Simulation summary

When CrO5Sb (space group C2/c) is calculated with r²SCAN+U, the maximum phonon wavenumber is 943 cm^-1, the highest zone-center longitudinal optical phonon frequency is 936 cm^-1, the phonon band center is 409 cm^-1, the Debye characteristic temperature from the first moment of the phonon spectrum is 786 K, the maximum phonon gap width Δω_max is 158 cm^-1 and the phonon zero-point energy EZP is 76.2 meV atom⁻¹. When OSn (space group Pmn21) is calculated with r²SCAN+rVV10, the maximum phonon wavenumber is 629 cm^-1, the highest zone-center longitudinal optical phonon frequency is 629 cm^-1, the phonon band center is 258 cm^-1, the Debye characteristic temperature from the first moment of the phonon spectrum is 494 K, the maximum phonon gap width Δω_max is 54 cm^-1 and the phonon zero-point energy EZP is 47.9 meV atom⁻¹. As measured, OSn (amorphous) has a Debye temperature of 181 K (from Mössbauer recoil-free fraction, Mössbauer spectroscopy). When ordered Ba0.8Sr0.2Te (space group R-3m) is calculated with r²SCAN+rVV10, the maximum phonon wavenumber is 151 cm^-1, the highest zone-center longitudinal optical phonon frequency is 151 cm^-1, the phonon band center is 85 cm^-1, the Debye characteristic temperature from the first moment of the phonon spectrum is 163 K, the maximum phonon gap width Δω_max is 0 cm^-1 and the phonon zero-point energy EZP is 15.8 meV atom⁻¹. When Ni5O8 (space group C2/m) is calculated with r²SCAN+U, the maximum phonon wavenumber is 707 cm^-1, the highest zone-center longitudinal optical phonon frequency is 703 cm^-1, the phonon band center is 433 cm^-1, the Debye characteristic temperature from the first moment of the phonon spectrum is 830 K, the maximum phonon gap width Δω_max is 0 cm^-1 and the phonon zero-point energy EZP is 80.5 meV atom⁻¹.